Calculated properties

Compound & Space group & System & Functional & Remark & Result \\
\hline
monoclinic C$_8$H$_{12}$Cu$_2$O$_8$P$_2$ & P2$_1$/c, monoclinic & - & r2SCAN+rVV10 & - & bulk over shear modulus 2.13; longitudinal sound speed 4.65 km/s; transverse sound speed 2.50 km/s; mean sound speed 2.79 km/s; Debye temperature 397 K; minimum lattice thermal conductivity 1.2 W/(m K) \\
trigonal AlF$_6$InSr & P312, trigonal & - & DFT (r2SCAN) & - & nearest neighbours (Al–F) 1.82 Å; nearest neighbours (Sr–F) 2.41 Å; nearest neighbours (In–F) 2.78 Å \\
triclinic Pb$_2$Se$_5$ & P1, triclinic & - & HSE06 + spin-orbit coupling & - & undoped conductivity over relaxation time (third, 300 K) 9.7e-06 ×10¹⁸ per Ω m s; undoped conductivity over relaxation time (third, 600 K) 0.011 ×10¹⁸ per Ω m s; undoped conductivity over relaxation time (third, 900 K) 0.12 ×10¹⁸ per Ω m s \\
trigonal SrMg$_2$As$_2$(0001)/palmierite-type Ba$_3$V$_2$O$_8$(0001) heterojunction & - & - & r2SCAN+rVV10 with HSE06 band edges & - & valence offset (film less substrate) 3.96 eV; conduction offset (film less substrate) 0.47 eV \\
amorphous InGaZnO4 & - & interstitial Ni & hybrid DFT (HSE06) & this method missed its lab check; a learned potential made the glass; only 3 of 6 sites gave a value & standard deviation over sites of the vertical level above valence band (charge 0 to +1) 0.48 eV \\
monoclinic I$_6$K$_3$LiNa$_2$ & C2/m, monoclinic & - & r2SCAN+rVV10 & - & energy above hull 19 meV/atom; cohesive energy 2.83 eV/atom; density 3.53 g/cm³; formation energy with spin-orbit coupling -1.531 eV/atom \\
Td-WTe$_2$(001)/fcc Au(111) stack & - & - & r2SCAN+rVV10 & - & work of separation 0.79 J/m²; shortest distance across 2.74 Å; contact potential -0.54 eV \\
trigonal Se(10$\bar{1}$0)/rock-salt MgO(100) stack & - & - & r2SCAN+rVV10 & - & work of separation 0.32 J/m²; shortest distance across 3.00 Å; interface dipole 0.36 eV \\
rhombohedral Al$_5$As$_2$Bi$_2$Sb & R3m, rhombohedral & - & DFT (r2SCAN) & - & volume 27.7 Å³ per atom \\
triclinic CLi$_2$MnNaO$_7$P & P$\bar{1}$, triclinic & - & hybrid DFT (HSE06) & - & theoretical band gap 5.33 eV \\
Ni3CoTe8 & Pmma & - & DFT (r2SCAN) & - & formation energy -0.20 eV per atom \\
orthorhombic ScSi(010)/cubic CaO(100) stack & - & - & r2SCAN+rVV10 & this method failed a lab check: work of separation & work of separation 0.657 J/m² \\
orthorhombic Ba$_3$CaTe$_4$ & Cmmm, orthorhombic & - & r2SCAN+rVV10 & - & bulk modulus 34 GPa \\
melt-quenched amorphous SiBOxNy (Si:B = 91:9, O:N = 29:71) & - & - & r2SCAN+rVV10 & a learned potential made the glass & electronic dielectric constant 3.48; static dielectric constant 7.11 \\
LaCuAlGe2 & I-4m2 & - & DFT (r2SCAN) & - & resistivity times mean free path along worst axis 20.8 ×10⁻¹⁶ Ω m² \\
cubic CaPd$_4$Si$_{12}$ & Im$\bar{3}$, cubic & - & DFT (r2SCAN) & - & mean Bader basin volume (Ca) 13.9 Å³; mean Bader basin volume (Pd) 20.3 Å³; mean Bader basin volume (Si) 16.4 Å³ \\
monoclinic AcNaSe$_2$Sr$_2$Te$_2$ & P2/m, monoclinic & uniaxially strained by +1% along [010] & DFT-PBEsol & doubtful & static dielectric constant 14.8 \\
hexagonal Si$_2$Zr & P6$_2$22, hexagonal & - & DFT (r2SCAN) & - & wavelength (dip in reflectance) 470 nm; reflectance (dip in reflectance) 50 % \\
Zr2SnN & P63/mmc & - & DFT (r2SCAN) & - & volume 17.3 Å³ per atom \\
a-La$_{20}$Al$_{20}$O$_{60}$ & - & Fe dopant on an Al site & hybrid DFT (HSE06) & this method failed its lab check; a learned potential made the glass & standard deviation over sites of the transition level above valence band (+1/0) 0.28 eV; standard deviation over sites of the transition level above valence band (0/-1) 0.22 eV; standard deviation over sites of the transition level above valence band (-1/-2) 0.28 eV \\
monoclinic Mg$_3$Se$_2$Te & Cc, monoclinic & F dopant on a Te site & hybrid DFT (HSE06) & - & transition level above valence band (+1/0) 2.60 eV; transition level below conduction band (+1/0) 0.65 eV; transition level above valence band (0/-1) 2.65 eV; transition level below conduction band (0/-1) 0.59 eV \\
tetragonal NiO$_4$Ta & I4$_1$md, tetragonal & - & r2SCAN+U & - & bulk modulus 190 GPa \\
CaMgBiI & R-3m & - & r2SCAN+rVV10 & - & electron mass (in the ab plane) 0.27 m_e; electron mass (along c) 2.4 m_e \\
orthorhombic CrMnP$_2$ & Pmc2$_1$, orthorhombic & - & DFT (r2SCAN) & - & states at the Fermi level per eV per atom of its element (Cr 3d) 0.52; states at the Fermi level per eV per atom of its element (Mn 3d) 0.75; states at the Fermi level per eV per atom of its element (P 3p) 0.21 \\
orthorhombic AuMgRhZn & Pmmm, orthorhombic & - & DFT (r2SCAN) & - & states at the Fermi level per eV per atom of its element (Rh 4d) 0.36; states at the Fermi level per eV per atom of its element (Au 5d) 0.024; states at the Fermi level per eV per atom of its element (Zn 3d) 0.005 \\
chalcopyrite CuInTe$_2$ & - & Cu 2p core level, reference: copper, in space group 225 & DFT (r2SCAN) & - & binding energy from the valence band top 932.67 eV; binding energy shift -0.03 eV; initial state part of the shift -0.93 eV; screening part of the shift 0.89 eV \\
RbFe(SO4)2 & P-3 & - & r2SCAN+U & - & shear modulus 24.2 GPa; Young's modulus 56.3 GPa; Poisson ratio 0.16; density 3.24 g/cm³; hydrostatic bulk modulus 26.2 GPa; universal anisotropy index 1.1 \\
orthorhombic BaCuSe$_3$Y & Cmcm, orthorhombic & Ba-on-Y antisite defect & r2SCAN+rVV10 with HSE06 band edges & - & transition level above valence band (0/-1) 0.04 eV; transition level below conduction band (0/-1) 1.74 eV \\
Ag2CdSiSe2S2 & C2 & holes & r2SCAN + spin-orbit coupling & The undoped crystal's own electrons and holes change the coefficient by 10 μV/K or more up to 10¹⁸ per cm³ at 900 K, and the second set's often at heavier doping and lower temperature too. Those values hang on the gap, and on giving electrons and holes the same relaxation time. r2SCAN usually makes a gap too narrow. HSE06 gives these bands a gap of 1.70 eV & Seebeck coefficient at 300 K (doping 1e+18 per cm³) 574 μV/K; Seebeck coefficient at 300 K (doping 1e+19 per cm³) 377 μV/K; Seebeck coefficient at 300 K (doping 1e+20 per cm³) 187 μV/K; Seebeck coefficient at 300 K (doping 1e+21 per cm³) 60 μV/K \\
triclinic I$_2$PuSe$_2$ & P$\bar{1}$, triclinic & - & hybrid DFT (HSE06) & - & theoretical least direct gap 0.87 eV \\
hexagonal InN$_3$Y$_4$ & P6$_3$/mmc, hexagonal & spin-orbit: if heavy & r2SCAN with the coupling to phonons & - & Sommerfeld coefficient γ in r2SCAN, with any correction for spin-orbit coupling 5.90 mJ/(mol K²) \\
wurtz-stannite Cu$_2$S$_4$SiZn & - & Al dopant on a Zn site, at the allowed chemical potentials that minimize its formation energy & r2SCAN with HSE06 band edges & further charges may be stable & formation energy with Fermi level at valence band top (charge +1) -0.38 eV \\